DFT results

Crystal; Symmetry; Theory; Refractive index at 589 nm for light polarized at 29° to b; n(589 nm) at 44° from c; n(589 nm) at 47° from c
Pu2Cl8F; P-1; r²SCAN+rVV10 shifted to the HSE06 gap; 2.15; 2.46; 2.97